DFT results

crystal  symmetry  functional  remark  result
Gd3Ru2Ge3  Cmcm, No. 63  DFT (r2SCAN)  the magnetic order is undecided  magnetic moment 21.46 μB/formula unit
La3ThV4O12  Pm, No. 6  DFT (r2SCAN)  -  net moment per formula unit 0.00 μB
Mg2Ni2Ta2O9  P-3c1, No. 165  r2SCAN+U  -  magnetic moment per formula unit 0.00 μB
A15 trivanadium silicide  -  DFT (r2SCAN)  the magnetic order is undecided  magnetic moment 0.74 μB/formula unit
Ca2MnAl3  R-3m  DFT (r2SCAN)  -  magnetic moment 0.00 μB/formula unit
AuCdSn  F-43m  DFT (r2SCAN)  -  total magnetic moment per formula unit 0.00 μB
Hf3F11  P1  DFT (r2SCAN)  -  net magnetisation 0.00 μB per formula unit
Co(H2SeO3)2Cl2·2H2O  P21/c  r2SCAN+U+rVV10  -  total magnetization per formula unit 0.00 μ_B
CoCuAl2  R3m, No. 160  WC  another spin order may be lower  magnetic moment per formula unit 1.04 μB
Mg4CeNdSi4  I4/mmm, No. 139  optB88-vdW+U  another spin order may be lower  total magnetic moment per formula unit 2.74 μB
PdCo3GeSi  Pmma  DFT (PBEsol)  another spin order may be lower  total magnetic moment 1.37 μB per formula unit
CuZn3Se4  P-43m, No. 215  DFT (r2SCAN)  -  magnetic moment 0.00 μB/formula unit
GdPtSi  I41md, No. 109  DFT (PBEsol)  other calculations of this phase find no net moment  total magnetic moment per formula unit 7.14 μB
osmium tribromide (OsBr3)  P63/mcm, No. 193  r2SCAN+D3  the magnetic order is undecided  magnetic moment per formula unit 0.2 μB
magnetite (Fe3O4)  Fd-3m  r2SCAN+D4  -  net magnetic moment 4.00 μB per formula unit
BaFe2SnO6  P4/mmm  DFT (r2SCAN)  another spin order may be lower  net magnetic moment 7.84 μB per formula unit
TaMo2S6  P63/mcm  DFT (r2SCAN)  -  net magnetic moment 0.00 μB/formula unit
Co2Sn  P63/mmc, No. 194  DFT (r2SCAN)  another spin order may be lower  net magnetisation 2.37 μB per formula unit
LaAu3  P63/mmc, No. 194  DFT (r2SCAN)  -  net magnetisation 0.00 μB per formula unit
RuPd2O6  P-31m, No. 162  SCAN  another spin order may be lower  net magnetic moment 2.00 μB/formula unit
NbGa2  Cmmm  DFT (r2SCAN)  -  net moment per formula unit 0.00 μB
Mg3V5O8  P42/mmc, No. 131  r2SCAN+U  -  net magnetic moment 0.00 μB per formula unit
Ag15CuTa15NbO48  P1  r2SCANh  -  magnetic moment 0.00 μB per formula unit
Zr3In  P4/mmm, No. 123  r2SCAN+rVV10  -  total magnetic moment 0.00 μB/formula unit
YBiThO6  P1, No. 1  DFT (r2SCAN)  -  total magnetization per formula unit 0.00 μ_B
CdGa5Te6  Cm, No. 8  DFT (r2SCAN)  -  total magnetic moment 0.00 μB/formula unit
Ag2ZnBr4  Fd-3m, No. 227  r2SCAN+rVV10  -  total magnetization per formula unit 0.00 μ_B
Ba3Mo2O8  C2/c, No. 15  DFT (r2SCAN)  -  magnetic moment 0.00 μB per formula unit
CrRh5  Cmmm, No. 65  PBEsol+SOC  -  total spin moment per formula unit 0.71 μB
Mn3AuN  Pm-3m  DFT (PBEsol)  not the ground state  total spin moment 9.50 μB/formula unit
MgZn2-type ScFe2  -  DFT (PBEsol)  -  total spin moment per formula unit 2.43 μB
Cr3Si-type Nb3Pt  -  DFT (r2SCAN)  -  magnetic moment per formula unit 0.00 μB